- Sc₄TeSe (P2₁/m, No. 11): DFT (r2SCAN) net spin moment with SOC 1.64 μB per formula unit